DFT results

1. anti-ThCr2Si2-type La2BiO2(101)/grossite CaAl4O7(110) interface: r2SCAN+rVV10 (remark: this method failed a lab check: work of separation) separation work 1.43 J/m^2
2. TaN(10-11) [P-62m]/orthorhombic antiperovskite Ba3GeO(010) interface: r2SCAN+rVV10 (remark: this method failed a lab check: work of separation) separation work 1.59 J/m^2
3. P21/c BaO2H2(001) on P63/mmc SrAgP(0001): r2SCAN+rVV10 separation work 1.25 J/m^2, shortest nearest-neighbour distance across the interface 2.47 Å, interfacial dipole -0.55 eV
4. trigonal Si3N4(10-10)/cubic Na2S(110) interface: r2SCAN+rVV10 separation work 1.58 J/m^2, shortest nearest-neighbour distance across the interface 2.04 Å, interfacial dipole 0.67 eV
5. hexagonal TaB2(10-11)/hexagonal WB2(0001) interface: r2SCAN+rVV10 separation work 4.62 J/m^2, shortest nearest-neighbour distance across the interface 2.19 Å, ΔΦ (film relative to the substrate) -0.406 eV
6. orthorhombic perovskite NaMgF3(010)/tetragonal SrMoO4(001) interface: r2SCAN+rVV10 separation work 1.18 J/m^2, shortest nearest-neighbour distance across the interface 2.09 Å, interfacial dipole 0.32 eV
7. orthorhombic Fe3Al2Si4(010)/face-centered cubic Pd(111) interface: r2SCAN+rVV10 separation work 4.44 J/m^2, shortest nearest-neighbour distance across the interface 2.23 Å
8. tetragonal CoPt(101)/δ-TaNi3(010) interface: r2SCAN+rVV10 separation work 4.74 J/m^2, shortest nearest-neighbour distance across the interface 2.34 Å, ΔΦ (film relative to the substrate) 0.65 eV
9. P42/mnm TaO2(110) on Fm-3m MgS(100): r2SCAN+rVV10 (remark: this method failed a lab check: work of separation) separation work 0.84 J/m^2
10. tetragonal Pt3Ge(101)/orthorhombic Sr2Sn(100) interface: r2SCAN+rVV10 (remark: this method failed a lab check: work of separation) separation work 2.05 J/m^2
11. Fm-3m NiSi2(111) on P63/m Sr3GaN3(0001): r2SCAN+rVV10 (remark: this method failed a lab check: work of separation) separation work 2.02 J/m^2
12. tetragonal CdAs2(100)/rhombohedral ZnPdF6(01-12) interface: r2SCAN+rVV10 separation work 1.29 J/m^2, shortest nearest-neighbour distance across the interface 1.87 Å, interfacial dipole -3.51 eV
13. I-42d CdGeAs2(110) on P21/c LaVO4(010), fit 2: r2SCAN+rVV10 separation work 0.447 J/m^2, shortest nearest-neighbour distance across the interface 1.92 Å, interfacial dipole 0.795 eV
14. B1 NdTe(100)/hexagonal WSe2(0001) interface: r2SCAN+rVV10 (remark: this method failed a lab check: work of separation) separation work 0.402 J/m^2
15. bixbyite Lu2O3(110)/bixbyite Dy2O3(110) interface: r2SCAN+rVV10 separation work 3.27 J/m^2, shortest nearest-neighbour distance across the interface 2.17 Å, interfacial dipole 0.48 eV
16. I4/mcm TiSb2(110) on P42/mnm RuO2(100): r2SCAN+rVV10 separation work 3.34 J/m^2, shortest nearest-neighbour distance across the interface 1.86 Å, ΔΦ (film relative to the substrate) -0.928 eV
17. orthorhombic NiSi(001)/trigonal BaMg2P2(10-11) interface: r2SCAN+rVV10 (remark: this method failed a lab check: work of separation) separation work 1.32 J/m^2
18. cubic CdS(110)/cubic HfO2(110) interface: r2SCAN+rVV10 separation work 0.79 J/m^2, shortest nearest-neighbour distance across the interface 2.23 Å, interfacial dipole 1.26 eV
19. hexagonal Ti2AlC(0001)/orthorhombic In4Te3(010) interface: r2SCAN+rVV10 (remark: this method failed a lab check: work of separation) separation work 2.52 J/m^2
20. orthorhombic SrGd2O4(100)/hexagonal WSe2(0001) interface: r2SCAN+rVV10 separation work 0.396 J/m^2, shortest nearest-neighbour distance across the interface 3.21 Å, interfacial dipole -0.436 eV
21. Fm-3m ThO2(111) on P21/c La2Si2O7(001): r2SCAN+rVV10 separation work 0.900 J/m^2, shortest nearest-neighbour distance across the interface 2.31 Å, interfacial dipole -0.536 eV
22. cubic BaMoO3(100)/3C-Ag(100) interface: r2SCAN+rVV10 separation work 1.42 J/m^2, shortest nearest-neighbour distance across the interface 2.42 Å, ΔΦ (film relative to the substrate) -1.01 eV
23. face-centered cubic Rh(100)/cubic KMnF3(100) interface: r2SCAN+rVV10 (remark: this method failed a lab check: work of separation) separation work 1.02 J/m^2
24. monoclinic NbTe2(20-1)/hexagonal CdS(11-20) interface: r2SCAN+rVV10 (remark: this method failed a lab check: work of separation) separation work 0.276 J/m^2
25. cubic Mg2Si(110)/orthorhombic CaZrO3(100) interface: r2SCAN+rVV10 separation work 1.24 J/m^2, shortest nearest-neighbour distance across the interface 1.93 Å, interfacial dipole 1.36 eV
26. monoclinic As2Se3(010)/cubic BeS(110) interface: r2SCAN+rVV10 separation work 0.24 J/m^2, shortest nearest-neighbour distance across the interface 3.23 Å, interfacial dipole -0.10 eV
27. rock salt-type ZrN(110)–Pd(001) interface: r2SCAN+rVV10 (remark: this method failed its lab check) ideal work of separation (W_sep) 3.97 J/m^2, work of adhesion (capped at twice the metal surface energy) 3.97 J/m^2, contact angle θ 27 deg
28. cubic VN(100)/orthorhombic CsCuO(110) interface: r2SCAN+rVV10 (remark: this method failed a lab check: work of separation) separation work 0.334 J/m^2
29. tetragonal Sn(101)/hexagonal close-packed Lu(10-10) interface: r2SCAN+rVV10 separation work 2.59 J/m^2, shortest nearest-neighbour distance across the interface 2.99 Å, ΔΦ (film relative to the substrate) 0.439 eV
30. R-3m SrSn2As2(0001) on R-3m BaGeF6(11-20): r2SCAN+rVV10 (remark: this method failed a lab check: work of separation) separation work 0.20 J/m^2
31. Fm-3m Cs2PtCl6(110) on Pm-3m BaSnO3(110): r2SCAN+rVV10 separation work 0.306 J/m^2, shortest nearest-neighbour distance across the interface 2.68 Å, interfacial dipole -0.0332 eV
32. hexagonal Li3P(10-10)/hexagonal SrCuAs(10-12) interface, lattice match 3: r2SCAN+rVV10 separation work 0.757 J/m^2, shortest nearest-neighbour distance across the interface 2.31 Å, interfacial dipole -0.829 eV